Ba1 Ge1 N2 (Cmce), CB electrons by HSE06 + SOC → highest power factor over relaxation time (300 K) 5.0 ×10¹⁰ W/(m K² s), highest power factor over relaxation time (600 K) 15 ×10¹⁰ W/(m K² s), highest power factor over relaxation time (900 K) 25 ×10¹⁰ W/(m K² s)
N3 Sr2 Ta1 (C2/c), holes by HSE06 + SOC → highest power factor over relaxation time (300 K) 13 ×10¹⁰ W/(m K² s), highest power factor over relaxation time (600 K) 20 ×10¹⁰ W/(m K² s), highest power factor over relaxation time (900 K) 22 ×10¹⁰ W/(m K² s)
Cu2 Se3 Si1 Te1 Zn1 (Cm), CB electrons by r²SCAN + SOC (remark: The undoped crystal's own electrons and holes change the coefficient by 10 μV/K or more up to 10¹⁸ per cm³ at 900 K, and the second set's often at heavier doping and lower temperature too. Those values hang on the gap, and on giving electrons and holes the same relaxation time. r2SCAN usually makes a gap too narrow. HSE06 gives these bands a gap of 1.27 eV) → highest power factor over relaxation time (300 K) 3.6 ×10¹⁰ W/(m K² s), highest power factor over relaxation time (600 K) 14 ×10¹⁰ W/(m K² s), highest power factor over relaxation time (900 K) 28 ×10¹⁰ W/(m K² s)
Ba2 H6 Os1 (Fm-3m), holes by r²SCAN + SOC → highest power factor over relaxation time (300 K) 6.7 ×10¹⁰ W/(m K² s), highest power factor over relaxation time (600 K) 11 ×10¹⁰ W/(m K² s), highest power factor over relaxation time (900 K) 11 ×10¹⁰ W/(m K² s)
Cl8 Hg2 Pd1 Tl2 (C2/m), CB electrons by HSE06 + SOC → highest power factor over relaxation time (300 K) 15 ×10¹⁰ W/(m K² s), highest power factor over relaxation time (600 K) 19 ×10¹⁰ W/(m K² s), highest power factor over relaxation time (900 K) 21 ×10¹⁰ W/(m K² s)
B2 Ba1 Se6 (Cmce), holes by HSE06 + SOC → highest power factor over relaxation time (300 K) 4.2 ×10¹⁰ W/(m K² s), highest power factor over relaxation time (600 K) 12 ×10¹⁰ W/(m K² s), highest power factor over relaxation time (900 K) 17 ×10¹⁰ W/(m K² s)
RbCaBr3 (Pnma), electrons by r²SCAN + SOC → highest power factor over relaxation time (300 K) 13 ×10¹⁰ W/(m K² s), highest power factor over relaxation time (600 K) 29 ×10¹⁰ W/(m K² s), highest power factor over relaxation time (900 K) 37 ×10¹⁰ W/(m K² s)
Ba4MgSi2N6 (Fddd), holes by r²SCAN + SOC → highest power factor over relaxation time (300 K) 22 ×10¹⁰ W/(m K² s), highest power factor over relaxation time (600 K) 30 ×10¹⁰ W/(m K² s), highest power factor over relaxation time (900 K) 32 ×10¹⁰ W/(m K² s)
ordered Mg$_{0.75}$Hg$_{0.25}$O (Cmmm), CB electrons by r²SCAN + SOC → highest power factor over relaxation time (300 K) 2.1 ×10¹⁰ W/(m K² s), highest power factor over relaxation time (600 K) 5.8 ×10¹⁰ W/(m K² s), highest power factor over relaxation time (900 K) 10 ×10¹⁰ W/(m K² s)
As1 Be1 P1 Sn1 (Cc), holes by HSE06 + SOC → highest power factor over relaxation time (with a coefficient of at least 100 microvolt per K, 300 K) 5.4 ×10¹⁰ W/(m K² s), highest power factor over relaxation time (with a coefficient of at least 100 microvolt per K, 600 K) 24 ×10¹⁰ W/(m K² s), highest power factor over relaxation time (with a coefficient of at least 100 microvolt per K, 900 K) 53 ×10¹⁰ W/(m K² s)
tritin tetroxide (Pbam), holes by r²SCAN + SOC (remark: The undoped crystal's own electrons and holes change the coefficient by 10 μV/K or more up to 10¹⁸ per cm³ at 900 K, and the second set's often at heavier doping and lower temperature too. Those values hang on the gap, and on giving electrons and holes the same relaxation time. r2SCAN usually makes a gap too narrow. HSE06 gives these bands a gap of 1.77 eV) → highest power factor over relaxation time (300 K) 8.0 ×10¹⁰ W/(m K² s), highest power factor over relaxation time (600 K) 19 ×10¹⁰ W/(m K² s), highest power factor over relaxation time (900 K) 26 ×10¹⁰ W/(m K² s)
ordered Mg$_{0.4}$Cd$_{0.2}$Zn$_{0.4}$S (I-4m2), holes by HSE06 + SOC → highest power factor over relaxation time (300 K) 12 ×10¹⁰ W/(m K² s), highest power factor over relaxation time (600 K) 31 ×10¹⁰ W/(m K² s), highest power factor over relaxation time (900 K) 54 ×10¹⁰ W/(m K² s)
Bi6 Ca4 O13 (Amm2), CB electrons by r²SCAN + SOC → highest power factor over relaxation time (300 K) 13 ×10¹⁰ W/(m K² s), highest power factor over relaxation time (600 K) 26 ×10¹⁰ W/(m K² s), highest power factor over relaxation time (900 K) 36 ×10¹⁰ W/(m K² s)
Ag3 La1 S3 (R-3), holes by HSE06 + SOC → highest power factor over relaxation time (300 K) 22 ×10¹⁰ W/(m K² s), highest power factor over relaxation time (600 K) 40 ×10¹⁰ W/(m K² s), highest power factor over relaxation time (900 K) 44 ×10¹⁰ W/(m K² s)
lithium hexafluorophosphate (R-3), CB electrons by HSE06 + SOC → highest power factor over relaxation time (300 K) 3.6 ×10¹⁰ W/(m K² s), highest power factor over relaxation time (600 K) 9.9 ×10¹⁰ W/(m K² s), highest power factor over relaxation time (900 K) 18 ×10¹⁰ W/(m K² s)
La1 Mo1 N3 (R3c), holes by r²SCAN + SOC (remark: The undoped crystal's own electrons and holes change the coefficient by 10 μV/K or more up to 10¹⁸ per cm³ at 900 K, and the second set's often at heavier doping and lower temperature too. Those values hang on the gap, and on giving electrons and holes the same relaxation time. r2SCAN usually makes a gap too narrow. HSE06 gives these bands a gap of 1.91 eV) → highest power factor over relaxation time (300 K) 16 ×10¹⁰ W/(m K² s), highest power factor over relaxation time (600 K) 46 ×10¹⁰ W/(m K² s), highest power factor over relaxation time (900 K) 66 ×10¹⁰ W/(m K² s)
O1 Te1 Zr1 (P4/nmm), CB electrons by r²SCAN + SOC (remark: The undoped crystal's own electrons and holes change the coefficient by 10 μV/K or more up to 10¹⁸ per cm³ at 600 K and up to 10²⁰ at 900 K, and the second set's often at heavier doping and lower temperature too. Those values, of which some even have their sign reversed, hang on the gap, and on giving electrons and holes the same relaxation time. r2SCAN usually makes a gap too narrow. HSE06 gives these bands a gap of 1.04 eV) → highest power factor over relaxation time (300 K) 19 ×10¹⁰ W/(m K² s), highest power factor over relaxation time (600 K) 48 ×10¹⁰ W/(m K² s), highest power factor over relaxation time (900 K) 70 ×10¹⁰ W/(m K² s)
wurtzite-derived magnesium germanium nitride, holes by r²SCAN + SOC → highest power factor over relaxation time (300 K) 10 ×10¹⁰ W/(m K² s), highest power factor over relaxation time (600 K) 25 ×10¹⁰ W/(m K² s), highest power factor over relaxation time (900 K) 33 ×10¹⁰ W/(m K² s)
ordered ZnTe$_{0.5}$Se$_{0.5}$ (I-42d), CB electrons by r²SCAN + SOC → highest power factor over relaxation time (300 K) 1.4 ×10¹⁰ W/(m K² s), highest power factor over relaxation time (600 K) 3.7 ×10¹⁰ W/(m K² s), highest power factor over relaxation time (900 K) 9.7 ×10¹⁰ W/(m K² s)
Bi2 Br1 Ho1 O4 (P4/mmm), holes by HSE06 hybrid DFT → highest power factor over relaxation time (300 K) 11 ×10¹⁰ W/(m K² s), highest power factor over relaxation time (600 K) 35 ×10¹⁰ W/(m K² s), highest power factor over relaxation time (900 K) 56 ×10¹⁰ W/(m K² s)
F1 In1 S4 Sb2 (C2/m), CB electrons by HSE06 + SOC → highest power factor over relaxation time (300 K) 4.3 ×10¹⁰ W/(m K² s), highest power factor over relaxation time (600 K) 11 ×10¹⁰ W/(m K² s), highest power factor over relaxation time (900 K) 18 ×10¹⁰ W/(m K² s)
ordered SnTe$_{0.25}$S$_{0.75}$ (Pm), CB electrons by r²SCAN + SOC (remark: The undoped crystal's own electrons and holes change the coefficient by 10 μV/K or more up to 10¹⁸ per cm³ at 600 K and up to 10¹⁹ at 900 K, and the second set's often at heavier doping and lower temperature too. Those values hang on the gap, and on giving electrons and holes the same relaxation time. r2SCAN usually makes a gap too narrow. HSE06 gives these bands a gap of 0.66 eV) → highest power factor over relaxation time (with a coefficient of at least 100 microvolt per K, 300 K) 8.1 ×10¹⁰ W/(m K² s), highest power factor over relaxation time (with a coefficient of at least 100 microvolt per K, 600 K) 40 ×10¹⁰ W/(m K² s)
Ba1 F1 Sc1 Se2 (P4/mmm), CB electrons by r²SCAN + SOC → highest power factor over relaxation time (300 K) 4.6 ×10¹⁰ W/(m K² s), highest power factor over relaxation time (600 K) 13 ×10¹⁰ W/(m K² s), highest power factor over relaxation time (900 K) 24 ×10¹⁰ W/(m K² s)
NaScCl4 (Pbcn), electrons by HSE06 + SOC (remark: The electrons are so heavy that they may hop rather than move in bands, which the calculation assumes) → highest power factor over relaxation time (300 K) 10 ×10¹⁰ W/(m K² s), highest power factor over relaxation time (600 K) 9.8 ×10¹⁰ W/(m K² s), highest power factor over relaxation time (900 K) 8.6 ×10¹⁰ W/(m K² s)
ordered Mg$_{0.5}$Hg$_{0.5}$Te (R3m), holes by r²SCAN + SOC (remark: The undoped crystal's own electrons and holes change the coefficient by 10 μV/K or more up to 10¹⁸ per cm³ at 600 K and up to 10¹⁹ at 900 K, and the second set's often at heavier doping and lower temperature too. Those values, of which some even have their sign reversed, hang on the gap, and on giving electrons and holes the same relaxation time. r2SCAN usually makes a gap too narrow. HSE06 gives these bands a gap of 0.74 eV) → highest power factor over relaxation time (with a coefficient of at least 100 microvolt per K, 300 K) 5.4 ×10¹⁰ W/(m K² s)
C7H7CaNO6 (C2/c), conduction electrons by r²SCAN + SOC (remark: The electrons are so heavy that they may hop rather than move in bands, which the calculation assumes) → highest power factor over relaxation time (300 K) 8.4 ×10¹⁰ W/(m K² s), highest power factor over relaxation time (600 K) 10 ×10¹⁰ W/(m K² s), highest power factor over relaxation time (900 K) 10 ×10¹⁰ W/(m K² s)
Pb1 Sb2 Te4 (R-3m), CB electrons by HSE06 + SOC → highest power factor over relaxation time (300 K) 13 ×10¹⁰ W/(m K² s), highest power factor over relaxation time (600 K) 46 ×10¹⁰ W/(m K² s), highest power factor over relaxation time (900 K) 80 ×10¹⁰ W/(m K² s)
CaMg(AsO4)F (C2/c), holes by r²SCAN + SOC (remark: The holes are so heavy that they may hop rather than move in bands, which the calculation assumes) → highest power factor over relaxation time (300 K) 13 ×10¹⁰ W/(m K² s), highest power factor over relaxation time (600 K) 21 ×10¹⁰ W/(m K² s), highest power factor over relaxation time (900 K) 21 ×10¹⁰ W/(m K² s)
ordered Cd$_{0.5}$Zn$_{0.5}$Se (R3m), holes by r²SCAN + SOC → highest power factor over relaxation time (with a coefficient of at least 100 microvolt per K, 300 K) 6.0 ×10¹⁰ W/(m K² s)
As1 Ba1 Mg1 P1 Sr1 (Cmc2$_1$), CB electrons by r²SCAN + SOC → highest power factor over relaxation time (with a coefficient of at least 100 microvolt per K, 300 K) 3.5 ×10¹⁰ W/(m K² s), highest power factor over relaxation time (with a coefficient of at least 100 microvolt per K, 600 K) 10 ×10¹⁰ W/(m K² s), highest power factor over relaxation time (with a coefficient of at least 100 microvolt per K, 900 K) 27 ×10¹⁰ W/(m K² s)
thallium cadmium chloride (Pnma), CB electrons by HSE06 + SOC → highest power factor over relaxation time (300 K) 8.3 ×10¹⁰ W/(m K² s), highest power factor over relaxation time (600 K) 16 ×10¹⁰ W/(m K² s), highest power factor over relaxation time (900 K) 24 ×10¹⁰ W/(m K² s)
tetragonal BaC2 (I4/mmm), electrons by r²SCAN + SOC → highest power factor over relaxation time (300 K) 7.4 ×10¹⁰ W/(m K² s), highest power factor over relaxation time (600 K) 21 ×10¹⁰ W/(m K² s), highest power factor over relaxation time (900 K) 38 ×10¹⁰ W/(m K² s)